Calculated properties

[DFT-r2SCAN] SnZn₂SiAs₄ [#82]: heat capacity C_v at 50 K = 56.8 J/(mol K), heat capacity C_v at 100 K = 117.6 J/(mol K), heat capacity C_v at 200 K = 168.8 J/(mol K), heat capacity C_v at 298 K = 184.0 J/(mol K), heat capacity C_v at 600 K = 195.2 J/(mol K), heat capacity C_v at 1000 K = 198.4 J/(mol K)